Calculated properties

Q: What does B3PW91 give for C6H8N10O10 (P-1, #2) (-0.8% biaxial strain in the (010) plane)?
A: The calculated VBM–CBM gap is 3.9 eV.

Q: What does hybrid DFT (HSE06) give for Se incorporated on the Si site (Se_Si) in a-Si3N4 (mean over sites) (remark: this method missed its lab check in oxides; a learned potential made the glass)?
A: The vertical (Franck–Condon) +1 → 0 transition level above the VBM is 1.59 eV, the E_CBM − ε_vert(+1→0) is 2.72 eV, the vertical (Franck–Condon) -1 → 0 transition level above the VBM is 0.77 eV and the E_CBM − ε_vert(-1→0) is 3.44 eV.

Q: What does DFT (r2SCAN) give for Hf3 Ni2 Ru1 (P4/mmm, #123)?
A: The average QTAIM charge of Hf is 1.46 e, the average QTAIM charge of Ni is -1.38 e and the average QTAIM charge of Ru is -1.63 e.

Q: What does DFT (r2SCAN) give for TiAu6In2 (C2/m)?
A: The magnitude of the In quadrupole coupling constant is 147 MHz and the highest zero-field quadrupole resonance frequency of the In nuclei is 23.5 MHz.

Task: estimate the DFT (r2SCAN) result for Ba2 F2 Se3 V1 (Pnma, #62).
Answer: stiffness matrix element C44 21.3 GPa, stiffness matrix element C55 19.0 GPa and stiffness matrix element C66 26.3 GPa

Task: estimate the DFT (r2SCAN) result for SrCr3Ga5 (P-3m1).
Answer: formation enthalpy -0.2 eV atom⁻¹

Task: estimate the DFT (r2SCAN) result for Pd8 Sb1 (I4/mmm, #139).
Answer: unscreened free-electron (Drude) plasma energy 4.92 eV, unscreened plasma energy (minimum over polarisation directions) 4.83 eV, plasmonic figure of merit −ε′/ε″ at 633 nm 0.63, α_s (opaque sample) 30 %, luminous transmittance of a 10 nm thick film 25 % and hyperbolic spectral bandwidth Δ(ħω) 0.00 eV

Q: What does r2SCAN+rVV10 give for bismuth monophosphide (C2/m, #12)?
A: The unscreened free-electron (Drude) plasma energy is 4.55 eV, the unscreened plasma energy (minimum over polarisation directions) is 0.75 eV, the energy of the lowest-lying plasmon is 15.70 eV, the α_s (opaque sample) is 44 %, the luminous transmittance of a 10 nm thick film is 23 % and the hyperbolic spectral bandwidth Δ(ħω) is 1.30 eV.